Simulation summary

DFT-HSE06 predicts that Se vacancy in Mg2GeSe4 [Pnma] (site 8d at 0.17 0.52 0.25) (remark: further charges may be stable) has a transition level ε(2+/0) measured from the VBM of 0.76 eV and a transition level ε(2+/0) measured down from the CBM of 1.66 eV.

G0W0 from HSE06 with spin-orbit coupling predicts that rhombohedral Sb2Te3 [R-3m] has a signed inversion gap at the G0W0 level (negative when bands are inverted) of 0.14 eV and an energy margin of the class assignment at the G0W0 level of 0.14 eV.

r²SCAN+rVV10 gives the silver ruthenium sulfide AgRuS3 [P21, no. 4] (treated as non-magnetic) an average volume per atom of 16.7 Å3/atom.

rVV10 predicts that ordered SnCl1.5Br0.5 [Cmcm, no. 63] has an average volume per atom of 33.6 Å3/atom.

GAM gives In3AlP3Bi [Cm, no. 8] an average volume per atom of 28.1 Å3/atom.

r²SCAN+rVV10 predicts that a (1 0 1)-oriented surface of Mg-Ni-In compound MgNiIn4 [P4/mmm, no. 123] (treated as non-magnetic) has a surface energy per unit area of 0.86 J m⁻².

DFT-r2SCAN predicts that a (10-11)-oriented surface of Ba3Ca4H12BrCl [P-6, no. 174] has a surface energy per unit area of 0.46 J m⁻².

r²SCAN+rVV10 predicts that As2Se3 [Pnma] has an avg. Bader charge (As) of 0.60 e and an avg. Bader charge (Se) of -0.40 e.

DFT-r2SCAN gives the bismuth gold oxide BiAuO2 [C2/m, no. 12] a Pugh ratio (K/G) of 3.40, a longitudinal speed of sound of 2.86 km/s, a transverse sound velocity of 1.31 km/s, an average sound velocity of 1.48 km/s, a ΘD of 168 K and a minimum lattice thermal conductivity of 0.44 W m-1 K-1.

r²SCAN+rVV10 gives the thallium chromium tin sulfide TlCrSnS4 [Pm, no. 6] a magnetic moment of 0.00 Bohr magnetons per atom.

DFT-r2SCAN gives ZrIrAl [P-62m] a nearest-neighbour Ir–Al distance of 2.54 Å and a nearest-neighbour Zr–Ir distance of 2.80 Å.

DFT-r2SCAN predicts that the hafnium platinum carbide Hf3PtC [Cmcm, no. 63] has a ρλ product along the least favorable axis of 56.4 ×10⁻¹⁶ Ω m².

r²SCAN with HSE06 band edges predicts that a Ti substitutional on Ta in strontium gallium tantalum oxide SrGaTaO5 [C2/c, no. 15] has a full width at half maximum of the emission band at 300 K for electron capture at charge 0 of 0.70 eV.

DFT-r2SCAN predicts that the zirconium zinc nitride Zr6Zn6N [Fd-3m, no. 227] has an average volume per atom of 16.7 Å3/atom.

DFT-PBEsol gives the Ag-In compound Ag13In3 [Amm2, no. 38] a density of states within about 0.4 eV of the Fermi energy of 0.296 states/eV per atom.

r²SCAN+rVV10 gives a-Zr18.8Si16O56.8N8.5 (remark: a learned potential made the glass) a ρ of 4.129 g/cm3, a Young modulus of 106.030 GPa, a mean number of nearest neighbours around a cation of 5.108, an average bond distance of 1.955 Å and a formation energy per atom of -3.029 eV/atom.